DFT results

At the PBE level, Ni3P4 (P21/c) shows a unit-cell volume of 193.2 Å³, a number of atoms in the cell of 14 and a volume per atom of 13.80 Å³.
According to MS-B86bl, palladosilicide (Pd2Si) has a unit-cell volume of 125.9 Å³ and a number of formula units Z of 3.
According to r²SCAN, Pd5PtAg2 (P2/m) has a unit-cell volume (8 atoms) of 123.6 Å³.
At the r²SCAN level, ZrTaC2 (P4/mmm) shows a unit-cell volume (Z = 1) of 48.00 Å³.
At the HSE03+SOC level, In2B2PSbAs2 (Pm) (remark: doubtful: it relaxed to a cell whose proportions differ from the given one's by over 8%) shows a unit-cell volume of 166.8 Å³, a number of formula units Z of 1 and a volume per atom of 20.86 Å³.
At the MACE-MPA-0+D3(BJ) (machine-learned potential) level, InScO3 (R3c) shows a unit-cell volume (hexagonal axes) of 371.8 Å³ and a number of formula units Z of 6.
According to r²SCAN, TaNbCr2Mo8 (C2/m) has a unit-cell volume of 367.8 Å³ and a number of atoms in the cell of 24.
According to HSE06+D3, K3YF6 (P21/c) has a unit-cell volume of 362.8 Å³ and a number of atoms in the cell of 20.
At the MACE-MPA-0+D3(BJ) (machine-learned potential) level, La2ZnSiO6 (P4/mmm) shows a unit-cell volume of 112.9 Å³, a number of atoms in the cell of 10 and a volume per atom of 11.29 Å³.
According to PBE, LiNbMoO6 (R3) has a unit-cell volume (hexagonal axes, Z = 3) of 330.8 Å³.
According to SevenNet-0 (machine-learned potential), Sr2PtZn (P21/m) has a unit-cell volume (8 atoms) of 231.7 Å³ and a volume per atom of 28.96 Å³.
According to r²SCAN, AgSO3 (P21/c) has a unit-cell volume (Z = 4) of 304.2 Å³.
According to vdW-DF3-opt1, MgAg2GeS4 (I-42m) has a unit-cell volume of 352.8 Å³, a number of atoms in the cell of 16 and a volume per atom of 22.05 Å³.
According to r²SCAN, MnFe (Pmma) has a unit-cell volume of 53.44 Å³, a number of formula units Z of 2 and a volume per atom of 13.36 Å³.
At the r2SCAN+rVV10 level, KRuCl4 (P-1) shows a unit-cell volume of 292.2 Å³ and a number of formula units Z of 2.
At the MACE-MPA-0 (machine-learned potential) level, LiZn2GaS4 (I-42m) shows a unit-cell volume (Z = 2) of 325.3 Å³ and a volume per atom of 20.33 Å³.
According to r²SCAN, NaErP2S6 (P-1) has a unit-cell volume (20 atoms) of 448.0 Å³.
According to r²SCAN, La5Al (C2/m) has a unit-cell volume of 420.2 Å³, a number of atoms in the cell of 12 and a volume per atom of 35.02 Å³.
At the SevenNet-l3i5 (machine-learned potential) level, cubic Li2S shows a unit-cell volume (Z = 4) of 187.5 Å³.
At the r²SCAN level, SrGaAtO6 (P-31c) shows a unit-cell volume of 260.3 Å³ and a number of formula units Z of 2.
According to HSE06, ordered AlAs0.5P0.5 (P-4m2) has a unit-cell volume (4 atoms) of 86.74 Å³.
According to r2SCAN+rVV10, Y3B2 (R-3m) has a unit-cell volume (hexagonal axes) of 345.7 Å³ and a number of formula units Z of 3.
At the HSE06 level, RbScTe2 (R-3m) shows a unit-cell volume (hexagonal axes) of 410.1 Å³ and a number of formula units Z of 3.
At the HSE06 level, In4GeSiS4 (P-3m1) shows a unit-cell volume of 553.8 Å³, a number of atoms in the cell of 20 and a volume per atom of 27.69 Å³.
According to PBEsol, rock-salt TiN (Fm-3m) has a unit-cell volume of 74.63 Å³ and a number of atoms in the cell of 8.
At the PBEsol level, Ti2Ge (I4/mcm) shows a unit-cell volume of 189.8 Å³ and a number of atoms in the cell of 12.
According to MACE-MPA-0 (machine-learned potential), MnNi3TeSe3 (R3m) has a unit-cell volume (hexagonal axes, 24 atoms) of 482.0 Å³ and a volume per atom of 20.08 Å³.
At the SevenNet-0 (machine-learned potential) level, SmAsSe (P4/nmm) shows a unit-cell volume of 142.1 Å³ and a number of atoms in the cell of 6.
At the r2SCAN+U level, MnTiIrO6 (P312) shows a unit-cell volume of 94.50 Å³ and a number of atoms in the cell of 9.
According to BEEF-vdW, Ni5GaAs (P4/mmm) has a unit-cell volume of 87.67 Å³, a number of atoms in the cell of 7 and a volume per atom of 12.52 Å³.
At the SCAN level, Al3As2Sb (P3m1) shows a unit-cell volume (6 atoms) of 149.1 Å³.
According to PBEsol, TaMo2Ni (R-3m) has a unit-cell volume (hexagonal axes, Z = 3) of 179.6 Å³.